First-principles data

Q: What does r²SCAN give for Y3MgPd2CuAl2 (Amm2)?
A: The CIE 1976 lightness is 79, the CIELAB red-green coordinate a* is 0.00, the b* value is 3 and the CIELAB chroma C* is 3.

Task: estimate the r²SCAN result for Ag6Al (I4/mmm).
Answer: atomic volume 17 Å³/atom

Task: estimate the r²SCAN result for Ga3Ir2Ca2 (#12).
Answer: reflectance at a wavelength of 450 nm 40 %, reflectance at a wavelength of 550 nm 47 %, reflectance at a wavelength of 633 nm 54 % and reflectance at a wavelength of 650 nm 54 %

Task: estimate the r²SCAN result for SnGe4S2Te3 (I4mm).
Answer: heat of formation 0.0 eV per atom

Task: estimate the r2SCAN+rVV10 result for Y4C5 (#55).
Answer: energy width of the hyperbolic regime 0.00 eV, CIELAB chroma C*_ab 1, CIE 1976 lightness (L*) 62, CIELAB a* 0.00, CIE b* 1 and smallest principal value of ħω_p 2.62 eV

Task: estimate the r²SCAN result for Ag8Te (#139).
Answer: ħω_p (intraband, unscreened) 4.77 eV, negative of the ratio of the real to the imaginary part of the permittivity at 633 nm 0.85, opaque-surface solar absorptance α_sol 34 %, daylight transmittance of a 10 nm film 33 %, spectral width of the indefinite-permittivity range 0.00 eV and average interband dielectric loss factor ε″ over the 800–2500 nm band 40

Task: estimate the r2SCAN+U result for ahlfeldite (NiSeO3·2H2O).
Answer: net spin moment 0.0 μB per atom

Q: What does PBEsol give for AgLu3O6 (#10)?
A: The effective mass of electrons is 1.06 mₑ.

Experiment gives AgGaSe2 (I-42d) a band gap of 1.83 eV.
Task: estimate the HSE06 result for chalcopyrite silver gallium selenide (#122).
Answer: computed direct gap E_g^dir 1.40 eV

Q: What does HSE06 give for a vacant oxygen site in pyrophyllite dehydroxylate (Al2Si4O11) (1a site at (0, 0, 0))?
A: The trap level E_t − E_v (2+/+) is 1.96 eV, the trap depth E_c − E_t (2+/+) is 4.16 eV, the trap level E_t − E_v (+/0) is 2.16 eV and the trap depth E_c − E_t (+/0) is 3.96 eV.

Q: What does r2SCAN+rVV10 give for SnGe2As3 (#12)?
A: The shear modulus μ is 22.0 GPa, the modulus of elasticity is 53.9 GPa, the Poisson ratio (ν) is 0.23, the crystallographic density D_x is 5.38 g/cc, the bulk modulus is 23.3 GPa and the universal elastic anisotropy (A_U) is 4.3.

Q: What does r²SCAN give for Bi2MgTiO6 (bismuth magnesium titanate) (#1) (remark: without LO-TO splitting)?
A: The maximum zone-center phonon frequency (no LO-TO splitting) is 766 cm-1.